r²SCAN+rVV10 gives a Fe-on-Ti substitution (6-fold site) in η-Ti₄Cu₂O (1-in-16 replacement) (remark: doubtful: the cells may be in different spin or electronic states, so their differences needn't come from the stated change) a density of states within about 0.4 eV of the Fermi level of 0.656 states/eV per atom, a spin polarisation near the Fermi level of -1.78 % and a net spin moment of the cell of 2.975 μB.